First-principles data

Crystal	Space group	Method	Result
high-temperature barium germanate	-	DFT-HSE06	volume of the unit cell 344.1 Å³; number of atoms in the cell 20; volume per atom 17.21 Å³
InAlO3	Imma	DFT-PBEsol	volume of the unit cell (20 atoms) 199.3 Å³; volume per atom 9.964 Å³
KNaS2O7	P-1	r2SCAN+rVV10	volume of the unit cell (Z = 2) 294.4 Å³
In2SnSe3	P21/m	r2SCAN+rVV10	volume of the unit cell (12 atoms) 313.7 Å³